## Ga7P5As2 (space group R3m)
r²SCAN results
wavenumber of the lowest-lying optical phonon at the Brillouin zone centre (negative if imaginary): 42.83 cm-1
directionally averaged lattice thermal conductivity κ_L at 300 K: 38.95 W/m-K
phonon thermal conductivity perpendicular to the c-axis at 300 K: 44.36 W/m-K
lattice thermal conductivity parallel to c (300 K): 28.15 W/m-K
direction-averaged lattice contribution to the thermal conductivity at 300 K with every element isotopically pure: 40.53 W/m-K

## PtRhTe2 (space group R3m)
r2SCAN+rVV10 results
average atomic basin volume of platinum from Bader analysis: 20.2 Å³
average atomic basin volume of rhodium from Bader analysis: 17.3 Å³
average atomic basin volume of tellurium from Bader analysis: 26.2 Å³